First-principles data

At the HSE06 hybrid DFT level, strontium plumbate [No. 12] shows a conventional cell volume of 326.3 Å³, a number of atoms in the cell of 20 and a volume per atom of 16.31 Å³.

At the rVV10 level, MgSn3O4 [C2/m] shows a unit-cell volume of 592.0 Å³, a number of formula units Z of 4 and a volume per atom of 18.50 Å³.

According to DFT-LDA, Mo3Ru3P2 [No. 6] has a cell volume V (Z = 1) of 110.6 Å³ and a volume per atom of 13.82 Å³.

At the rMS-RPBEl level, Nb6ON5 [No. 139] shows a unit cell volume of 305.3 Å³, a number of atoms in the cell of 24 and a volume per atom of 12.72 Å³.

According to r2SCAN meta-GGA, EuMnOsP2 [I-4m2] has a unit-cell volume (10 atoms) of 174.1 Å³.

According to r2SCAN meta-GGA, Mg3Cu2Be [Fd-3m] has a cell volume (96 atoms) of 1445 Å³ and a volume per atom of 15.05 Å³.

At the DFT (PBEsol) level, KAs4O6Cl [No. 191] shows a unit-cell volume of 213.9 Å³ and a number of atoms in the cell of 12.

At the optB86b-vdW level, Pb2VO2(SeO3)2Cl [P21] shows a unit cell volume (28 atoms) of 439.6 Å³ and a volume per atom of 15.70 Å³.